{"compound": "CuSn(BO3)2", "space_group": "P-1", "method": "r2SCAN+U", "energy above hull (E_hull) [meV per atom]": 42, "ρ_calc [g cm⁻³]": 5.16, "ΔE_f with SOC [eV atom⁻¹]": -2.073}
{"compound": "Ba2Mg3Si4", "space_group": "C2/m", "system": "(20-1) surface, ending in Mg over Mg and Si", "method": "r2SCAN", "WF [eV]": 2.83}
{"compound": "SiO2(101) (P41212)/MgPdF6(0001) heterointerface", "method": "r2SCAN+rVV10 with HSE06 band edges", "valence-band edge of SiO2 above that of MgPdF6 [eV]": 1.50, "conduction-band edge of SiO2 above that of MgPdF6 [eV]": 4.82}
{"compound": "Cu2MnAlSe4", "space_group": "I-4", "method": "r2SCAN with spin–orbit coupling", "local orbital moment on Se for spin quantisation along the c axis [μ_B]": 0.004, "m_orb(Se) for M ∥ a [μ_B]": 0.005}